First-principles data

r2SCAN gives a (100)-cut slab of ZrRu$_{2}$Si$_{2}$ (thickness t ≈ 8 Å (ordered-cell indices), Co substitution at the outermost Ru sites) a DOS near E$_{F}$ (about ±0.2 eV) of 0.592 states/eV per atom.